Calculated properties

Within r²SCAN, Y3Ru3Zn (space group Cmcm) is found to have a formation energy per atom of -0.3 eV/atom.

Within r²SCAN, the (110) face of CrTiMoO₆ (space group P4₂nm) is found to have a work function φ of 5.2 eV.

Within r²SCAN, BaSnSi₂O₆ (space group Cmcm) (at T = 600 K) is found to have a cubic anharmonic force as a percentage of the harmonic force at classical thermal displacements of 19, a four-phonon scattering as a percentage of all scattering of heat-carrying phonons of 19 and a percentage contribution of tunneling to thermal conductivity of 27.

The Ru 3d core level of Ba2InRuO6 (space group P-3m1) (reference: ruthenium, in space group 194) was studied in r²SCAN, where its initial-state shift equals 1.31 eV.

SrNi₂Ir₃ (space group P6/mmm) was studied in r²SCAN, where its ħω_p (intraband, unscreened) equals 4.83 eV, its minimum principal-axis bare plasma energy ħω_p,min equals 4.19 eV, its lowest plasmon energy equals 13.92 eV, its −Re(ε)/Im(ε) at a wavelength of 633 nm equals 0.28, its fraction of incident sunlight absorbed by an opaque specimen equals 29 % and its visible light transmittance of a 10 nm film equals 14 %.

SrCaAgSn (space group F4̄3m) was studied in r²SCAN, where its ħω_p (intraband, unscreened) equals 3.79 eV, its lowest plasmon energy equals 10.94 eV, its interband transition threshold equals 0.34 eV, its −Re(ε)/Im(ε) at a wavelength of 633 nm equals 0.15, its fraction of incident sunlight absorbed by an opaque specimen equals 48 % and its visible light transmittance of a 10 nm film equals 32 %.

NbS₂Cl₂ (space group C2/m) was studied in r2SCAN+rVV10, where its bulk modulus B equals 31 GPa.

Within r²SCAN, the (010) face of BaBi₂B₄O₁₀ (space group P2₁/c) (top layer O (out of BaBO₂), then a half-occupied layer of O, O, BaBO (out of BaBO₂) and B) is found to have an E_surf of 0.9 J m-2.

Within r2SCAN+U, Na₂TlMnO₄ (space group P2/m) is found to have an energy separation to the next valence band of the same spin of 0.93 eV.

Ni₈Rh₂Ge (space group C2/m) was studied in r2SCAN + spin-orbit coupling, where its spin contribution to the magnetization equals 0.56 T.

BaMg₆Ag₂Au₂ (space group Amm2) was studied in PET-OMAD-S (machine-learned potential), where its formation energy per atom equals -0.4 eV/atom.

Within HSE06, Lu₂WO₆ (space group P2₁2₁2₁) (temperature: 300) is found to have a κph at 300 K along the most thermally conductive direction, from the BTE at the HSE06 level of 2.92 W m-1 K-1, a HSE06-BTE average κ_lat at 300 K with no isotope scattering of 2.82 W m-1 K-1, a relative weight of the four-phonon channel in the scattering of phonons that carry heat, from HSE06-based Boltzmann transport at 300 K of 4.5 %, a mean free path above which phonons carry half of the heat at 300 K (Boltzmann transport, HSE06) of 42.4 nm, a lattice thermal conductivity κa at 300 K (Boltzmann transport, HSE06 hybrid functional) of 2.92 W m-1 K-1 and a κL along b at 300 K (BTE, HSE06) of 2.64 W m-1 K-1.

Within PBEsol, the (010) surface of ZrNbNiP (space group P21/m) (8.9 Å film) is found to have a mean density of states in a window of roughly ±0.2 eV centred on EF of 0.960 states/eV per atom.

In₂AlP₃ (space group Imm2) was studied in HSE06, where its theoretical minimum vertical gap between the valence and conduction bands equals 2.15 eV, its bandgap calculated with spin–orbit coupling (SOC) equals 2.13 eV, its density equals 4.07 g/cc and its formation energy with respect to competing phases equals 8 meV/atom.

Within r2SCAN+rVV10 with HSE06 band edges, Pm-3m ScAl3(100) on F-43m YNiBi(100) (remark: this method failed a lab check: a barrier's change between two metals on one substrate) is found to have an n-SBH of 0.21 eV and a p-SBH of 0.01 eV.

Sr2PdAuAl4 (space group Amm2) was studied in r²SCAN, where its hyperbolic bandwidth equals 0.00 eV and its interband ε2 averaged over 800–2500 nm equals 29.

LaZnGe₂ (space group P2₁/m) was studied in r²SCAN, where its density equals 6.74 g/cc.

La₂GeSi₃ (space group Imm2) was studied in r²SCAN, where its real part of the dielectric function at 633 nm equals -4.0 and its optical dielectric constant (imaginary part, 633 nm) equals 17.

Within r²SCAN, YMn₆Ge₆ (space group P6/mmm) is found to have a magnetic moment per atom of 0.0 Bohr magnetons per atom.

Ag₂In₂GeO₆ (space group C2/m) (at T = 300 K) was studied in r²SCAN, where its a-axis κph within one 100 nm crystallite equals 5.9 W m-1 K-1, its phonon thermal conductivity in the b direction inside one 100 nm grain equals 5.2 W m-1 K-1 and its lattice thermal conductivity κL of an individual 100 nm crystallite along the c axis equals 5.7 W m-1 K-1.

Within HSE06+D3, In₅Ga₃Se₇S (space group P3m1) ((0001) biaxial strain, ε = +2.4%) is found to have a lattice parameter along the a axis of 3.991 Å, a unit cell dimension c of 33.30 Å, a density of 4.944 g/cc, an average nearest-neighbor distance of 2.580 Å, a min. Se–1NN distance of 2.529 Å and a maximum distance from Se to its first-shell neighbors of 2.631 Å.

Within r2SCAN + spin-orbit coupling, holes in the valence band of Sr₂P₂S₆ (space group P2₁/c) is found to have a maximum PF/τ at 300 K of 11 ×10¹⁰ W/(m K² s), a maximum PF/τ at 600 K of 16 ×10¹⁰ W/(m K² s) and a maximum PF/τ at 900 K of 17 ×10¹⁰ W/(m K² s).

Within r2SCAN with HSE06 band edges, F on S's site in 10H-ZnS (space group P63mc) (site 2b at 1/3 2/3 0.18, in the growth that favours it most) (remark: further charges may be stable) is found to have a formation energy at the VBM for charge state +1 of -0.72 eV and a formation energy at the VBM for charge state -1 of 4.46 eV.

Within r²SCAN, ScPd₂ (space group Pnma) is found to have an imaginary part of the interband dielectric function at 3 eV of 15 and an imaginary part of the interband dielectric function at 5 eV of 11.